Calculated properties

Formula	Symmetry	Case	Method	Valence band maximum below the vacuum level [eV]
CHgN2 (001) surface	P21/c, monoclinic	N termination above N and C, from the bulk band edges	r²SCAN+rVV10	5.27